Computed values

Task: estimate the r2SCAN+rVV10 result for OsNF3 (Cmcm).
Answer: total magnetic moment per formula unit 0.00 μB

Task: estimate the r2SCAN+rVV10 result for Co3CuAg4 (P3m1) (remark: another spin order may be lower).
Answer: total spin moment 5.82 μB/formula unit

Q: What does r²SCAN give for Zr2Co2Au (P4/mbm)?
A: The magnetic moment is 0.00 μB per formula unit.

Q: What does r²SCAN give for Ca2Ir2O7 (Fd-3m)?
A: The total magnetic moment per formula unit is 0.91 μB.

Task: estimate the r2SCAN+rVV10 result for Y3BiO6 (P-1).
Answer: magnetic moment 0.00 μB per formula unit

Task: estimate the r2SCAN+rVV10 result for BaRuO5 (R32).
Answer: net magnetic moment 0.00 μB/formula unit

Task: estimate the r2SCAN+U result for Sr2FeO2(BO3) (P-42_1m).
Answer: magnetic moment per formula unit 0.00 μB

Q: What does TASK give for Rb2MnCl4 (I4/mmm) (remark: other calculations of this phase find no net moment)?
A: The total magnetic moment is 5.00 μB/formula unit.

Task: estimate the r²SCAN result for LaPd5 (P6/mmm).
Answer: net moment 0.00 μB per formula unit

Task: estimate the r²SCAN result for CrHgO2 (R-3m) (remark: another spin order may be lower).
Answer: net magnetic moment 2.49 μB/formula unit

Q: What does r²SCAN give for Li3Cd (Pm-3m)?
A: The net moment is 0.00 μB per formula unit.

Q: What does MS0 give for MnCr2TiSe6 (R3)?
A: The total spin moment is 1.0 μB per formula unit.

Task: estimate the PBEsol+SOC result for FePtNi10 (C2/m) (remark: another spin order may be lower).
Answer: magnetic moment per formula unit 9.35 μB

Q: What does HSE give for Mn4FePtNi4 (P4/m) (remark: another spin order may be lower)?
A: The total spin moment is 22.88 μB/formula unit.

Task: estimate the r2SCAN+rVV10 result for Bi6CdTe4 (P-3m1).
Answer: magnetic moment 0.00 μB/formula unit

Task: estimate the r2SCAN+U result for CaCdCoF6 (P-31c).
Answer: total spin moment per formula unit 0.00 μB